DFT results

Q: What does r2SCAN+rVV10 give for glassy B32C63H5 (ρ = 2.732 g/cm³) (remark: a learned potential made the glass; the glass is under strong stress; this method failed its lab check; its conductivities tend to be low)?
A: The vibrational thermal conductivity at 600 K in the Allen–Feldman model is 2.85 W/m-K.

Q: What does r2SCAN meta-GGA give for LiNbO3-type TiZnO3 (space group R3c, rhombohedral)?
A: The cell volume per atom is 10.2 A^3/atom.

Task: estimate the r2SCAN meta-GGA result for ZnCa4O5 (space group I4, tetragonal).
Answer: elastic modulus c16 12.9 GPa

Task: estimate the EAM (force field) result for Co2Ag2Cu (space group I4mm) (remark: without LO-TO splitting).
Answer: top zone-centre optical mode 262 cm-1

Q: What does r2SCAN+rVV10 give for BeS(110) on top of Gd2Ti2O7(110)?
A: The work of separation W_sep is 1.07 J/m^2, the smallest cross-interface atomic separation is 1.55 Å and the dipole-induced potential shift at the interface is 1.44 eV.

Q: What does HSEsol give for the (001) surface of Au3InGaSb (space group P21/m) (8.1 Å film) (remark: doubtful: the k-mesh, or the interpolation on it, may be too coarse)?
A: The work function φ is 4.37 eV.

Q: What does HSE06 with spin–orbit coupling give for hole carriers in Al2Ge2O7 (space group C2/c, monoclinic) (remark: The holes are so heavy that they may hop rather than move in bands, which the calculation assumes)?
A: The thermopower S with 1e+18 carriers/cm³ at 300 K is 718 μV K⁻¹, the thermopower S with 1e+19 carriers/cm³ at 300 K is 520 μV K⁻¹, the thermopower S with 1e+20 carriers/cm³ at 300 K is 323 μV K⁻¹ and the thermopower S with 1e+21 carriers/cm³ at 300 K is 139 μV K⁻¹.

Q: What does r2SCAN meta-GGA give for Ca2NiCuAs2 (space group P-6m2)?
A: The magnitude of the Cu quadrupole coupling constant is 45.8 MHz and the frequency of the uppermost Cu NQR line is 22.9 MHz.

Task: estimate the r2SCAN with HSE06 band edges result for S on the N site (SN) in Hf2N2S (space group P-3m1, trigonal) (in the growth that favours it most).
Answer: ΔH_f (E_F = E_VBM + E_g/2) 1.60 eV

Task: estimate the r2SCAN meta-GGA result for La2SF4 (space group R-3m, rhombohedral).
Answer: average on-site IFC (La) 175 N/m, average on-site IFC (S) 84 N/m and average on-site IFC (F) 92 N/m

Task: estimate the r2SCAN meta-GGA result for Sn6NiBa2 (001) (space group Amm2, orthorhombic) (no spin).
Answer: surface energy per unit area 0.53 J/m^2

Q: What does HSE06 with spin–orbit coupling give for electrons in the conduction band of Zr3La4O12 (space group P-1, triclinic)?
A: The thermopower S with 1e+18 carriers/cm³ at 600 K is -680 μV K⁻¹, the thermopower S with 1e+19 carriers/cm³ at 600 K is -482 μV K⁻¹, the thermopower S with 1e+20 carriers/cm³ at 600 K is -284 μV K⁻¹ and the thermopower S with 1e+21 carriers/cm³ at 600 K is -100 μV K⁻¹.

Task: estimate the PBEsol+DMFT result for Fe2CuAuO4 (space group P-6m2, hexagonal).
Answer: maximum long-time d-shell magnetic moment in the paramagnetic phase 4.742 μB and largest instantaneous d-shell magnetic moment 4.766 μB

Q: What does r2SCAN+rVV10 give for Pb2PoTe (10-14) (space group R-3m, rhombohedral)?
A: The E_vac − E_VBM is 4.66 eV.

Task: estimate the DFT-LDA result for an isolated sheet of Sb2SSe2 (space group R-3m, rhombohedral) (2 layers).
Answer: cleavage energy 0.32 J/m^2

Task: estimate the HSE06 hybrid DFT result for CrCoF6 (space group P-1, triclinic).
Answer: calculated electronic band gap 2.57 eV

Task: estimate the r2SCAN meta-GGA result for Mg2Cd3SSe4 (space group R3m).
Answer: frequency of the lowest Γ-point optical mode (negative values denote imaginary frequencies) 26.18 cm-1, mean clamped-ion dielectric constant 5.336 and n_avg (long-wavelength limit, mean over directions) 2.310

Task: estimate the r2SCAN meta-GGA result for Ni6Co6H5 (space group P-3m1, trigonal).
Answer: cell volume per atom 8.1 A^3/atom

Q: What does DFT (PBEsol) give for Ga2AlZn3Y3La3 (space group Imm2, orthorhombic)?
A: The frequency of the lowest Γ-point optical mode (negative values denote imaginary frequencies) is 43.92 cm-1.

Task: estimate the DFT-LDA result for NpNi2Pb2 (space group I4/mmm).
Answer: magnetic moment 0.00 μB/atom

Q: What does r2SCAN meta-GGA give for Mo3GaN5 (space group Cmcm, orthorhombic)?
A: The E_form is -0.45 eV atom⁻¹.

Task: estimate the r2SCAN meta-GGA result for barytocalcite Ba0.5Ca0.5CO3.
Answer: average Ba vibrational frequency ω_av 95 cm-1, average Ca vibrational frequency ω_av 226 cm-1, average C vibrational frequency ω_av 1006 cm-1 and average O vibrational frequency ω_av 485 cm-1

Task: estimate the r2SCAN+U result for SnCrZnF6 (space group Cc, monoclinic).
Answer: hull distance 106 meV per atom, mass density 4.19 g/cc and ΔE_f with SOC -2.514 eV atom⁻¹

Q: What does r2SCAN+rVV10 give for Fm-3m TiN(100) on Pa-3 PdSb2(100)?
A: The work of separation W_sep is 1.07 J/m^2, the smallest cross-interface atomic separation is 2.84 Å and the work function of TiN minus that of PdSb2 is -1.82 eV.

Task: estimate the r2SCAN meta-GGA result for Ni4Mg4Y3 (space group Immm, orthorhombic).
Answer: Y 4d partial density of states at the Fermi level per eV per Y atom 0.92 and Ni 3d partial density of states at the Fermi level per eV per Ni atom 0.38

Task: estimate the r2SCAN meta-GGA result for ScMgCu3Se4 (space group P-43m, cubic) (remark: signs depend on the cell's orientation).
Answer: second-harmonic generation coefficient d14 -11.4 pm/V

Task: estimate the r2SCAN meta-GGA result for Al2Sr3Ge3 (space group Cmcm, orthorhombic).
Answer: Sr 4d partial density of states at the Fermi level per eV per Sr atom 0.086, Al 3p partial density of states at the Fermi level per eV per Al atom 0.030, Ge 4s partial density of states at the Fermi level per eV per Ge atom 0.005 and Ge 4p partial density of states at the Fermi level per eV per Ge atom 0.095

Task: estimate the r2SCAN meta-GGA result for Ru4V3Nb (space group P4/mmm, tetragonal).
Answer: bulk modulus 252 GPa

Q: What does G0W0+BSE give for ZrTe2O6 (space group P-3m1, trigonal)?
A: The lowest direct exciton binding energy is 0.729 eV, the photon energy of the first optically allowed exciton resonance is 4.699 eV and the refractive index n at 589 nm with electron-hole interaction is 2.149.

Task: estimate the r2SCAN meta-GGA result for SnIn3O6 (space group R-3, rhombohedral) (at 600 K) (remark: metallic, and in good metals electrons carry most of the heat; by r2SCAN, their part is 44 W/(m K) at 300 K; the lattice part leaves out scattering by electrons, so may be too high).
Answer: lattice component of thermal conductivity (κ_l) 2.3 W/m-K, phonon thermal conductivity of the isotopically pure crystal 2.3 W/m-K, lattice thermal conductivity at a grain size of 100 nm 1.9 W/m-K, thermal diffusivity of the lattice 0.80 mm²/s, C_V/V 2.92 MJ/(m³ K) and mode-heat-capacity-weighted average anharmonic linewidth as a percentage of frequency 7.5

Q: What does DFT-LDA give for CuNiCo (space group P3m1, trigonal)?
A: The cell volume per atom is 10.3 A^3/atom.

Q: What does MACE-MPA-0 (machine-learned potential) give for ScLuLa6O2 (space group Fm-3m, cubic)?
A: The cell volume per atom is 27.2 A^3/atom.